First-principles data

According to r²SCAN and r²SCAN+rVV10, InAlS₃ (Cmc2₁, #36) (remark: signs depend on the cell's orientation) has a linear electro-optic coefficient r23 of -2.85 pm/V, a linear electro-optic coefficient r13 of -0.90 pm/V, a linear electro-optic coefficient r42 of -0.69 pm/V, a linear electro-optic coefficient r33 of -0.66 pm/V and a linear electro-optic coefficient r51 of 0.34 pm/V.
According to r²SCAN and r²SCAN+rVV10, Sr₃Ca₃As₄P₂ (P6̄2m, #189) (remark: signs depend on the cell's orientation) has a linear electro-optic coefficient r11 of -0.31 pm/V.
At the r2SCAN level, ZnS (P6₃mc, #186) (remark: signs depend on the cell's orientation) shows a linear electro-optic coefficient r33 of -2.08 pm/V, a linear electro-optic coefficient r13 of 1.02 pm/V and a linear electro-optic coefficient r51 of 1.02 pm/V.
At the r2SCAN level, MgBe₂S₃ (Cc, #9) (remark: signs depend on the cell's orientation) shows a linear electro-optic coefficient r33 of -0.78 pm/V, a linear electro-optic coefficient r11 of 0.31 pm/V, a linear electro-optic coefficient r21 of -0.25 pm/V, a linear electro-optic coefficient r62 of -0.22 pm/V, a linear electro-optic coefficient r42 of 0.10 pm/V and a linear electro-optic coefficient r51 of 0.10 pm/V.
According to r²SCAN and r²SCAN+rVV10, gamma-InSe (remark: signs depend on the cell's orientation) has a linear electro-optic coefficient r22 of -3.00 pm/V, a linear electro-optic coefficient r33 of -1.05 pm/V, a linear electro-optic coefficient r51 of 0.16 pm/V and a linear electro-optic coefficient r13 of 0.04 pm/V.
At the r2SCAN level, CsPO₂N₂H₄ (P4₃2₁2, #96) (remark: signs depend on the cell's orientation) shows a linear electro-optic coefficient r41 of 0.06 pm/V.
At the r2SCAN level, BaMg₂Ga₂N₄ (Cm, #8) (remark: signs depend on the cell's orientation) shows a linear electro-optic coefficient r23 of -0.63 pm/V, a linear electro-optic coefficient r42 of -0.31 pm/V, a linear electro-optic coefficient r51 of 0.25 pm/V and a linear electro-optic coefficient r13 of 0.23 pm/V.
According to r2SCAN, BaZrGe₂O₇ (C2, #5) (remark: signs depend on the cell's orientation) has a linear electro-optic coefficient r61 of 0.30 pm/V and a linear electro-optic coefficient r63 of 0.28 pm/V.
According to r2SCAN, Ag₂HgSiSeS₃ (Cm, #8) (remark: signs depend on the cell's orientation) has a linear electro-optic coefficient r11 of -7.98 pm/V, a linear electro-optic coefficient r42 of 6.93 pm/V, a linear electro-optic coefficient r13 of -6.14 pm/V, a linear electro-optic coefficient r23 of 5.56 pm/V, a linear electro-optic coefficient r51 of -5.32 pm/V and a linear electro-optic coefficient r31 of -2.98 pm/V.
According to r²SCAN and r²SCAN+rVV10, Mo3Se2S4 (P-6m2) (remark: signs depend on the cell's orientation) has a linear electro-optic coefficient r22 of -0.16 pm/V.
According to r2SCAN, CaMg₂WO₆ (R3, #146) (remark: signs depend on the cell's orientation) has a linear electro-optic coefficient r33 of -7.25 pm/V, a linear electro-optic coefficient r22 of 2.47 pm/V, a linear electro-optic coefficient r13 of -1.06 pm/V, a linear electro-optic coefficient r51 of -0.81 pm/V, a linear electro-optic coefficient r11 of -0.60 pm/V and a linear electro-optic coefficient r41 of -0.20 pm/V.
At the r2SCAN level, CaLaGa3S7 (P21) (remark: signs depend on the cell's orientation) shows a linear electro-optic coefficient r61 of -0.19 pm/V and a linear electro-optic coefficient r41 of -0.04 pm/V.
At the r2SCAN level, quartz-type BPO₄ (remark: signs depend on the cell's orientation) shows a linear electro-optic coefficient r11 of -0.46 pm/V and a linear electro-optic coefficient r41 of -0.08 pm/V.
According to r2SCAN, K₂Zn₂Si₈O₁₉ (C2, #5) (remark: signs depend on the cell's orientation) has a linear electro-optic coefficient r12 of -0.87 pm/V, a linear electro-optic coefficient r43 of -0.36 pm/V, a linear electro-optic coefficient r22 of 0.34 pm/V, a linear electro-optic coefficient r32 of -0.24 pm/V, a linear electro-optic coefficient r61 of -0.23 pm/V and a linear electro-optic coefficient r52 of -0.18 pm/V.